Calculated properties

amorphous As20S40Se40 was studied in r2SCAN+rVV10 (remark: a learned potential made the glass), where its phonon entropy at 300 K equals 4.64 k_B per atom and its zero-point energy per atom equals 32.5 meV atom⁻¹. Within r2SCAN, VFeRhIr (space group I-4m2) is found to have a ΔE_hull of 47 meV atom⁻¹, a cohesive energy Ec of 5.85 eV per atom, a density of states at the Fermi energy of 0.73 per eV per atom, an unenhanced Sommerfeld coefficient γ of 6.88 mJ/(mol K²), a ρ of 12.48 g/cm3 and a formation energy with SOC of -0.375 eV per atom. MgCo6Ge6 (space group P6/mmm, No. 191) was studied in r2SCAN, where its ΔE_hull equals 50 meV atom⁻¹, its cohesive energy Ec equals 4.18 eV per atom, its density of states at the Fermi energy equals 0.33 per eV per atom, its unenhanced Sommerfeld coefficient γ equals 10.1 mJ/(mol K²) and its ρ equals 8.13 g/cm3. Within r2SCAN+U+rVV10, Ta2VF12 (space group P-1) is found to have a heat capacity Cv at 50 K of 76 J/(mol K), a heat capacity Cv at 100 K of 160 J/(mol K), a heat capacity Cv at 200 K of 256 J/(mol K), a heat capacity Cv at 298 K of 303 J/(mol K), a heat capacity Cv at 600 K of 352 J/(mol K) and a heat capacity Cv at 1000 K of 366 J/(mol K).